Simulation summary

Q: What does r²SCAN give for orthorhombic Ba3YInSb4 (Pnma, No. 62)?
A: The cell volume per atom is 38 Å³/atom.

Task: estimate the r²SCAN result for gamma-TiH (P4_2/mmc, No. 131).
Answer: free-carrier plasma frequency 3.27 eV, Fermi velocity vF (rms) 3.05 ×10⁵ m/s, resistivity–mean free path product (ρλ) 15.2 ×10⁻¹⁶ Ω m², smallest intraband plasma frequency 2.53 eV, max. plasma freq. 4.39 eV and product of bulk resistivity and mean free path (ρ0λ) along the optimal axis 8.74 ×10⁻¹⁶ Ω m²

Q: What does r2SCAN+U give for cubic Ra2MnMoO6 (Fm-3m, No. 225)?
A: The net spin moment is 0.0 μB/atom.

Task: estimate the GGA-PBEsol result for rhombohedral ThNF (R-3m, No. 166) (biaxially strained by +1.5% in the (0001) plane).
Answer: frequency of the lowest Γ-point optical mode (negative values denote imaginary frequencies) 98.42 1/cm

Q: What does r²SCAN give for Ru9Zn7Sb8 (Fm-3m)?
A: The real part ε1 of the complex permittivity for 633 nm light is 12 and the imaginary part of the relative permittivity at 633 nm is 11.

Task: estimate the r²SCAN result for ZrPd3 (Pm-3m).
Answer: crystal density 10.66 g/cc, mean nearest-neighbour (NN) spacing 2.827 angstrom, unit-cell edge length a 3.998 angstrom and ⟨dNN⟩ (Pd site, 12-fold coordination) 2.827 angstrom

Task: estimate the r2SCAN with spin–orbit coupling result for electrons as charge carriers in cubic LiInRh4O8 (F-43m, No. 216) (remark: The undoped crystal's own electrons and holes change the coefficient by 10 μV/K or more up to 10¹⁸ per cm³ at 900 K, and the second set's often at heavier doping and lower temperature too. Those values hang on the gap, and on giving electrons and holes the same relaxation time. r2SCAN usually makes a gap too narrow. HSE06 gives these bands a gap of 2.36 eV).
Answer: Seebeck coefficient S at T = 600 K and doping concentration 1e+18 cm⁻³ -598 uV/K, Seebeck coefficient S at T = 600 K and doping concentration 1e+19 cm⁻³ -402 uV/K, Seebeck coefficient S at T = 600 K and doping concentration 1e+20 cm⁻³ -212 uV/K and Seebeck coefficient S at T = 600 K and doping concentration 1e+21 cm⁻³ -71 uV/K

Task: estimate the r²SCAN result for orthorhombic Mo2Ir2PtB5 (Imm2, No. 44).
Answer: theoretical E_gap with SO coupling 0.00 eV